DFT results

[r2SCAN with HSE06 band edges] monoclinic Cu2CdSnSe2S2 (#5), V_{Cu}: (0/−1) charge transition level above the VBM = 0.04 eV, (0/−1) charge transition level below the CBM = 0.81 eV
[r2SCAN with HSE06 band edges] chalcopyrite CuGaS2, N_{S} (remark: further charges may be stable): (0/−1) charge transition level above the VBM = 0.50 eV, (0/−1) charge transition level below the CBM = 1.65 eV
[DD-RSH-CAM] Ca2MgWO6 (P21/c), N on O's site, site 4e at 0.26 0.72 0.45 (remark: further charges may be stable): (+3/+2) charge transition level above the VBM = 2.15 eV, (+3/+2) charge transition level below the CBM = 4.00 eV, (+2/−1) charge transition level above the VBM = 2.98 eV, (+2/−1) charge transition level below the CBM = 3.17 eV
[DD-RSH-CAM] rutile GeO2, Al_{Ge} (remark: further charges may be stable): (0/−1) charge transition level above the VBM = 1.49 eV, (0/−1) charge transition level below the CBM = 3.71 eV
[r2SCAN with HSE06 band edges] monoclinic In2Ti2O7 (indium titanium oxide) (#12), In_{i}: (+3/+1) charge transition level above the VBM = 3.32 eV, (+3/+1) charge transition level below the CBM = 1.55 eV, (+1/0) charge transition level above the VBM = 4.17 eV, (+1/0) charge transition level below the CBM = 0.69 eV, (0/−1) charge transition level above the VBM = 4.20 eV, (0/−1) charge transition level below the CBM = 0.66 eV
[HSE] KTP-type KGeO(PO4), Ga_{Ge}, crystallographic site 4a located at 0.13, 0.5, 0.56: (+1/−1) charge transition level above the VBM = 1.35 eV, (+1/−1) charge transition level below the CBM = 4.29 eV
[HSE] monoclinic GaAlTe3 (gallium aluminum telluride) (#9), H_{i}: (+1/−1) charge transition level above the VBM = 0.79 eV, (+1/−1) charge transition level below the CBM = 0.61 eV
[r2SCAN with HSE06 band edges] baddeleyite (ZrO2), Zn_{i} (remark: further charges may be stable): (+2/0) charge transition level above the VBM = 4.09 eV, (+2/0) charge transition level below the CBM = 1.12 eV